Computed values

Ca2FeGaO5 (Pnma) by r2SCAN+U => magnetic moment 0.00 μB/formula unit
LiBi2OsO6 (R3) by r2SCAN meta-GGA => magnetic moment 0.00 μB/formula unit
tetragonal AlTi₃₅N₄₀ (P4mm) by r2SCAN meta-GGA => magnetic moment 0.00 μB/formula unit
CrRhPtPd (P4mm) by r2SCAN meta-GGA => magnetic moment 0.00 μB/formula unit
monoclinic Sc₄In₅Al₂ (P2/m) by r2SCAN meta-GGA => magnetic moment 0.00 μB/formula unit
Sr2ScOsO6 (I4/m) by r2SCAN meta-GGA => magnetic moment 0.00 μB/formula unit
hexagonal W₁₇MoSe₃₆ (P-6m2) by HSE06+D3 => magnetic moment 0.00 μB/formula unit
IrAsSe (P213) by r2SCAN+rVV10 => magnetic moment 0.00 μB/formula unit